Calculations on ScCu3AuSn [R3m] with DFT (PBEsol) (remark: doubtful: the cell and its end members may not have kept one structure) yield an energy of mixing from ScCu4Sn and ScAu4Sn in the F-43m structure of -29.40 meV/atom.